Simulation summary

- Na$_{2}$CdGeO$_{4}$ (I$\bar{4}$): DFT (PBEsol) lowest optical phonon at the zone centre (negative if imaginary) 123.7 cm⁻¹, mean electronic relative permittivity 3.277, long-wavelength refractive index (mean over directions) 1.810, birefringence (extraordinary less ordinary index) 0.061
- cubic perovskite BaZrO$_{3}$: vdW-DF3-opt2 elastic constant C33 317 GPa, elastic constant C44 86.8 GPa, elastic constant C66 86.8 GPa
- CaY$_{6}$Te$_{8}$ (Fm$\bar{3}$m): r2SCAN+rVV10 interband ε2 (3 eV) 6.0, interband ε2 (5 eV) 7.2
- TaNbN (P4/nmm): r2SCAN meta-GGA lowest optical phonon at the zone centre (negative if imaginary) 99.55 cm⁻¹
- Co$_{3}$Ni$_{3}$Cu (P4/nmm): r2SCAN meta-GGA (remark: the magnetic order is undecided) largest atomic moment 2.01 μB, magnetisation 0.00 T, size of the spin polarisation at Fermi level 0.00 %, lead of parallel spins over the best other order 0.0 meV per magnetic atom
- RbSeO$_{2}$F (P2$_{1}$/m): HSE06 hybrid DFT calculated smallest direct gap 5.219 eV, hole mass (harmonic mean over directions) 3.656 m_e
- Fr$_{6}$Te$_{2}$S (I4/mmm): the RPA on the volume (on r2SCAN's orbitals) volume by the RPA 55.49 Å³ per atom
- a-Sb$_{40}$Te$_{8}$Se$_{52}$: r2SCAN+rVV10 (remark: a learned potential made the glass; this method failed its lab check; its conductivities tend to be low) Allen-Feldman thermal conductivity at 300 K 0.179 W/(m K), thermal diffusivity at 300 K 0.141 mm²/s
- MgZrIrAl (F$\bar{4}$3m), Ta on the Zr site, substituted fraction x = 1/8: HSE06 hybrid DFT (remark: doubtful) net spin moment of the cell 0.250 μB, largest spin moment on one atom 0.030 μB
- ordered CaTe$_{0.5}$Se$_{0.5}$ (R$\bar{3}$m), at 300 kelvin: r2SCAN+rVV10 median free path (heat carriers) 34 nm, median speed (heat carriers) 2.2 km/s, median lifetime (heat carriers) 16 ps
- RbNaS (P4/nmm), S vacancy, at the defect's most favorable μ limit: r2SCAN+rVV10 with HSE06 band edges (remark: further charges may be stable) formation energy with Fermi level in mid gap 0.08 eV
- HfWSi (Pnma): r2SCAN meta-GGA (remark: metallic, and in good metals electrons carry most of the heat) bulk over shear modulus 1.76, longitudinal sound speed 5.30 km/s, transverse sound speed 3.01 km/s, mean sound speed 3.35 km/s, Debye temperature 392 K, minimum lattice thermal conductivity 0.98 W/(m K)
- a-(SiO$_{2}$)$_{0.717}$(ZnO)$_{0.196}$(Al$_{2}$O$_{3}$)$_{0.087}$: r2SCAN+rVV10 (remark: a learned potential made the glass) mean Born charge (Al) 2.72 e, mean Born charge (O) -1.67 e, mean Born charge (Si) 3.19 e, mean Born charge (Zn) 2.02 e
- NpBr$_{3}$ (P6$_{3}$/m), +1.6% (0001) biaxial strain: DFT (PBEsol) strain normal to the (0001) plane -1.752 %
- CrGeF6 (R-3): DFT (PBEsol) lowest optical phonon at the zone centre (negative if imaginary) 68.45 cm⁻¹
- Li$_{2}$CeCmMo$_{4}$O$_{16}$ (P$\bar{4}$): r2SCAN+U electron density of states mass 1.5 m_e, effective density of conduction states at 300 K 4.8e+19 per cm³, distance to the next conduction band of its spin 0.26 eV, distance to the conduction bottom of the other spin 0.13 eV, hole density of states mass 13 m_e, effective density of valence states at 300 K 1.2e+21 per cm³
- Sc$_{3}$ZrIr$_{4}$ (R$\bar{3}$m): r2SCAN meta-GGA hydrostatic bulk modulus 171 GPa
- MoAl$_{5}$ (R$\bar{3}$c): HSE06 hybrid DFT calculated band gap 0.00 eV
- Nb2MoO6 (P2/c): r2SCAN+U and PBEsol+U highest polar longitudinal frequency 733 cm-1
- YOF (Fddd): r2SCAN meta-GGA (remark: has imaginary modes) electronic permittivity 3.06, refractive index 1.75, birefringence 0.046, reflectance below the gap 0.074, electronic polarisability 4.20 Å³ per formula unit, highest polar longitudinal frequency 609 cm-1 [experiment: YOF (orthorhombic): refractive index = 1.76 (at 589 nm)]
- Sc$_{5}$PS$_{4}$ (Immm): r2SCAN meta-GGA field gradient Vzz (P) 0.52 ×10²¹ V/m², field gradient's asymmetry (P) 0.49
- TiMnRhIr (F$\bar{4}$3m): r2SCAN meta-GGA permittivity at 633 nm (ε1) 8.1, permittivity at 633 nm (ε2) 22
- MnNiSi (Pnma): r2SCAN meta-GGA field gradient Vzz (Mn) -2.03 ×10²¹ V/m², field gradient's asymmetry (Mn) 0.19, quadrupole coupling size (Mn) 16.2 MHz, highest NQR line (Mn) 4.83 MHz, field gradient Vzz (Ni) 0.95 ×10²¹ V/m², field gradient's asymmetry (Ni) 0.59
- HfRuGe (P$\bar{6}$2m), (11$\bar{2}$1) slab, terminated by 2 Ge, with 2 Hf beneath and, on the other side, RuGe-terminated, with Hf beneath: r2SCAN meta-GGA mean surface energy 1.82 J/m², mean tensile surface stress averaged over directions 1.7 N/m